DFT results

orthorhombic RhIr5Ta2 [Amm2, No. 38] by PBEsol+DMFT → electronic heat capacity coefficient 6.912 mJ/(mol K²)
tetragonal Zn6VMg [P4/mmm, No. 123] by r²SCAN → energy above the convex hull 68 meV per atom, atomisation energy per atom 1.95 eV/atom, D(E_F) 0.29 per eV per atom, bare Sommerfeld coefficient 5.52 mJ/(mol K²), ρ 6.54 g/cm^3
hexagonal GaCuMg [P-62m, No. 189] by r²SCAN → energy above the convex hull 60 meV per atom, atomisation energy per atom 2.98 eV/atom, D(E_F) 0.27 per eV per atom, bare Sommerfeld coefficient 1.92 mJ/(mol K²), ρ 5.66 g/cm^3
orthorhombic Al3Sc7 [Immm, No. 71] by r²SCAN → energy above the convex hull 16 meV per atom, atomisation energy per atom 4.22 eV/atom, D(E_F) 0.83 per eV per atom, bare Sommerfeld coefficient 19.6 mJ/(mol K²), ρ 3.04 g/cm^3
rhombohedral Y6AsO12 [R-3, No. 148] by r²SCAN → energy above the convex hull 69 meV per atom, atomisation energy per atom 6.55 eV/atom, D(E_F) 0.46 per eV per atom, bare Sommerfeld coefficient 20.5 mJ/(mol K²), ρ 5.34 g/cm^3
monoclinic CoFe3 [P2/m, No. 10] by r²SCAN → energy above the convex hull 29 meV per atom, atomisation energy per atom 4.78 eV/atom, D(E_F) 0.33 per eV per atom, bare Sommerfeld coefficient 3.08 mJ/(mol K²), ρ 8.20 g/cm^3
cubic CuCo4Sc [F-43m, No. 216] by r²SCAN → energy above the convex hull 71 meV per atom, atomisation energy per atom 4.55 eV/atom, D(E_F) 0.74 per eV per atom, bare Sommerfeld coefficient 10.38 mJ/(mol K²), ρ 7.52 g/cm^3
monoclinic Cu5Ge2S7 [C2, No. 5] by r²SCAN → energy above the convex hull 0.0 meV per atom, atomisation energy per atom 3.85 eV/atom, D(E_F) 0.40 per eV per atom, bare Sommerfeld coefficient 13.2 mJ/(mol K²), ρ 4.51 g/cm^3
CaPdSn [P4/nmm], on the lattice of CaNiSn by PBEsol+DMFT → electronic heat capacity coefficient 4.134 mJ/(mol K²)
orthorhombic ZnCu5Pd6 [Cmmm, No. 65] by r²SCAN → energy above the convex hull 0.0 meV per atom, atomisation energy per atom 4.03 eV/atom, D(E_F) 0.24 per eV per atom, bare Sommerfeld coefficient 6.7 mJ/(mol K²), ρ 10.62 g/cm^3
CuNbO3F [P-1] by r²SCAN → heat capacity at constant volume (50 K) 18.0 J/(mol K), heat capacity at constant volume (100 K) 49.8 J/(mol K), heat capacity at constant volume (200 K) 94.2 J/(mol K), heat capacity at constant volume (298 K) 115.8 J/(mol K), heat capacity at constant volume (600 K) 138.6 J/(mol K), heat capacity at constant volume (1000 K) 145.2 J/(mol K)
tetragonal Sn4AuPd3Y2 [P-4m2, No. 115] by r²SCAN → energy above the convex hull 103 meV per atom, atomisation energy per atom 4.38 eV/atom, D(E_F) 0.40 per eV per atom, bare Sommerfeld coefficient 9.5 mJ/(mol K²), ρ 8.85 g/cm^3, energy of formation including the spin-orbit interaction -0.685 eV/atom
trigonal AgCoSb2 [P-3m1, No. 164] by PBEsol+DMFT → electronic heat capacity coefficient 8.280 mJ/(mol K²)
cubic TaSi [P2_13, No. 198] by PBEsol → lowest Γ-point phonon frequency excluding acoustic modes (imaginary reported as negative) 115.4 cm-1, average linear CTE at 300 K 5.804 ppm/K, average Grüneisen parameter at 300 K 1.489, isobaric heat capacity C_p at T = 300 K 45.52 J/(mol K), entropy S at T = 298.15 K 55.92 J/(mol K)
trigonal In2GaSb3 [P3m1, No. 156] by PBEsol → lowest Γ-point phonon frequency excluding acoustic modes (imaginary reported as negative) 30.18 cm-1, average linear CTE at 300 K 6.076 ppm/K, average Grüneisen parameter at 300 K 0.668, isobaric heat capacity C_p at T = 300 K 145.26 J/(mol K), entropy S at T = 298.15 K 255.90 J/(mol K)
tetragonal Ir3MnLa2As4 [P-4m2, No. 115] by r²SCAN → energy above the convex hull 85 meV per atom, atomisation energy per atom 5.31 eV/atom, D(E_F) 0.39 per eV per atom, bare Sommerfeld coefficient 9.1 mJ/(mol K²), ρ 10.54 g/cm^3, energy of formation including the spin-orbit interaction -0.905 eV/atom
tetragonal Ni2PtCo [I-4m2, No. 119] by PBEsol+DMFT → electronic heat capacity coefficient 89.12 mJ/(mol K²)
orthorhombic BeKF3 [P2_12_12_1, No. 19] by r²SCAN → vibrational entropy S_vib at T = 50 K 14.5 J/(mol K), vibrational entropy S_vib at T = 100 K 42.0 J/(mol K), vibrational entropy S_vib at T = 200 K 88.5 J/(mol K), vibrational entropy S_vib at T = 298 K 124.0 J/(mol K), vibrational entropy S_vib at T = 600 K 198.0 J/(mol K), vibrational entropy S_vib at T = 1000 K 258.5 J/(mol K)
orthorhombic ordered Hf0.5Ti0.5W7 [Cmmm, No. 65] by r²SCAN → energy above the convex hull 61 meV per atom, atomisation energy per atom 7.67 eV/atom, D(E_F) 0.38 per eV per atom, bare Sommerfeld coefficient 7.04 mJ/(mol K²), ρ 18.04 g/cm^3, energy of formation including the spin-orbit interaction -0.003 eV/atom
orthorhombic PdRhY2 [Pmc2_1, No. 26] by r²SCAN → energy above the convex hull 20 meV per atom, atomisation energy per atom 5.32 eV/atom, D(E_F) 0.58 per eV per atom, bare Sommerfeld coefficient 5.44 mJ/(mol K²), ρ 7.43 g/cm^3
Nb3Mo7 [C2/m] by r²SCAN → energy above the convex hull 6 meV per atom, atomisation energy per atom 5.97 eV/atom, D(E_F) 0.47 per eV per atom, bare Sommerfeld coefficient 11.1 mJ/(mol K²), ρ 9.71 g/cm^3; vs expt.: Nb0.3Mo0.7 (alloy, bcc, Im-3m): Sommerfeld coefficient = 1.46 mJ/(mol K²)
trigonal Zr3C2N [P-3m1, No. 164] by r2SCAN, harmonic → upper bound over lower bound of the lowest forbidden phonon frequency range (DFT-r2SCAN, 1 if there is none) 1.16, zero-point vibrational energy (ZPVE) from the r2SCAN meta-GGA 67.3 meV per atom, r2SCAN vibrational entropy at 298 K 105.0 J/(mol K)
orthorhombic Co6Ga2TiSc3 [Immm, No. 71] by PBEsol+DMFT → electronic heat capacity coefficient 25.88 mJ/(mol K²)
rhombohedral TaCaN2 [R-3m, No. 166] by r2SCAN, harmonic → upper bound over lower bound of the lowest forbidden phonon frequency range (DFT-r2SCAN, 1 if there is none) 1.12, zero-point vibrational energy (ZPVE) from the r2SCAN meta-GGA 62.5 meV per atom, r2SCAN vibrational entropy at 298 K 80.4 J/(mol K)